[r2SCAN] Sm-type elemental gadolinium, 155Gd Mössbauer resonance: average isomer shift relative to the SmPd₃ source = 0.06 mm/s